Within hybrid DFT (HSE06), monoclinic rubidium barium osmium oxide RbBa2OsO6 in P2_1/c, #14 is found to have a calculated band gap of 0.9 eV. Within DFT (r2SCAN), cubic intermetallic Fe13Pt3 in Pm-3m, #221 is found to have a volume of 13 Å³/atom.